First-principles data

- LaYCr2O8 [I-4m2]: r2SCAN+U calculated least direct gap 0.43 eV
- 1T-FeI2, cell and atomic positions from r²SCAN+U+rVV10: G0W0@HSE06 calculated least direct gap 3.14 eV
- NaNpSe2 [R-3m, no. 166]: DFT-HSE06 calculated least direct gap 1.56 eV
- UIBr3 [C2/m, no. 12]: DFT-HSE06 calculated least direct gap 2.55 eV
- Ni3MnO6 [R3, no. 146]: r2SCAN+U calculated least direct gap 1.12 eV
- SrCO3 [C2/m, no. 12]: DFT-HSE06 calculated least direct gap 6.27 eV, calculated band gap with spin-orbit coupling 6.20 eV
- NdFeO3 [Pnma]: r2SCAN+U (remark: 4f levels left out) calculated least direct gap 2.69 eV [experiment: optical gap = 2.06 eV (orthorhombic)]
- Fr2CuScCl6 [Fm-3m, no. 225]: DFT-HSE06 calculated least direct gap 3.83 eV, calculated band gap with spin-orbit coupling 3.75 eV, calculated least direct gap with spin-orbit coupling 3.81 eV